Calculated properties

According to DFT (PBEsol), TiTaFeCoAs2 [Pmn2_1] has a net magnetic moment per f.u. of 0.00 μ_B.
At the r2SCAN+rVV10 level, ScHf2Ge4VSe12 [P312] (remark: the magnetic order is undecided) shows a net magnetic moment per f.u. of 2.22 μ_B.
At the r2SCAN+rVV10 level, Sb2Sr2ZnFe2O8 [I4/mmm] (remark: another spin order may be lower) shows a net magnetic moment per f.u. of 6.76 μ_B.
According to r2SCAN+rVV10, KF [Fm-3m] has a net magnetic moment per f.u. of 0.00 μ_B.
At the DFT (r2SCAN) level, Li2Ca3S4 [R-3m] shows a net magnetic moment per f.u. of 0.00 μ_B.
At the DFT (r2SCAN) level, CoHf4S8 [C2/m] shows a net magnetic moment per f.u. of 1.81 μ_B.
At the HSE06+D3 level, TlIn7P8S32 [I-4] shows a net magnetic moment per f.u. of 0.00 μ_B.
At the optB86b-vdW level, NaCl-type silver iodide shows a net magnetic moment per f.u. of 0.00 μ_B.
At the DFT (PBEsol) level, Mn2Rh3Si [Cmmm] shows a net magnetic moment per f.u. of 9.03 μ_B.
At the optB86b-vdW level, TaTe3 [P21/m] shows a net magnetic moment per f.u. of 0.00 μ_B.
At the DFT (r2SCAN) level, NaLi4CuAs2 [R3m] shows a net magnetic moment per f.u. of 0.00 μ_B.
At the DFT (r2SCAN) level, Mg4MnS5 [I4/mmm] shows a net magnetic moment per f.u. of 0.00 μ_B.
According to DFT (r2SCAN), Hf5NbMn6 [Immm] has a net magnetic moment per f.u. of 14.92 μ_B.
At the DFT (r2SCAN) level, Ni3In2Sb [P-3m1] shows a net magnetic moment per f.u. of 0.00 μ_B.
At the DFT (r2SCAN) level, La2YTaO5Se2 [Cmcm] shows a net magnetic moment per f.u. of 0.00 μ_B.
According to DFT (r2SCAN), ScMn2 [Cmcm] has a net magnetic moment per f.u. of 0.00 μ_B.
According to PBE+U, Sr2Mg2CoF10 [C2/m] has a net magnetic moment per f.u. of 0.00 μ_B.
At the DFT (r2SCAN) level, Ni2Se [Cmcm] (remark: the magnetic order is undecided) shows a net magnetic moment per f.u. of 0.00 μ_B.
At the DFT (r2SCAN) level, WNiBe [Imma] shows a net magnetic moment per f.u. of 0.00 μ_B.
According to DFT (r2SCAN), CeZr3C2N2 [P2_1/m] has a net magnetic moment per f.u. of 0.00 μ_B.
According to DFT (r2SCAN), GdP5 [P2_1/m] has a net magnetic moment per f.u. of 0.00 μ_B.
According to DFT (r2SCAN), MgZn3O4 [P-43m] has a net magnetic moment per f.u. of 0.00 μ_B.
According to hybrid DFT (HSE06), Hf3TaO4N3 [R3m] has a net magnetic moment per f.u. of 0.00 μ_B.
At the DFT (r2SCAN) level, CaNi4B [P6/mmm] shows a net magnetic moment per f.u. of 0.00 μ_B.
According to r2SCAN+U, Na2Mn(SO4)2 [C2/c] has a net magnetic moment per f.u. of 0.00 μ_B.
At the r2SCANh level, kagome metal CsTi3Bi5 shows a net magnetic moment per f.u. of 0.20 μ_B.
At the DFT (r2SCAN) level, Ga4Si3O8 [P-1] shows a net magnetic moment per f.u. of 0.00 μ_B.
According to HSE06+D3, Heusler Ni2HfAl [Fm-3m] has a net magnetic moment per f.u. of 0.6 μ_B.
At the PBE+U level, CsVF5 [Pmc2_1] shows a net magnetic moment per f.u. of 0.00 μ_B.
At the DFT (r2SCAN) level, Li3MgNiZn3P4 [P-43m] (remark: the magnetic order is undecided) shows a net magnetic moment per f.u. of 0.00 μ_B.
At the DFT (r2SCAN) level, Mn2Co3Sb2 [R3m] shows a net magnetic moment per f.u. of 9.05 μ_B.
According to r2SCAN+rVV10, La2Mg2Te5 [Cmc2_1] has a net magnetic moment per f.u. of 0.00 μ_B.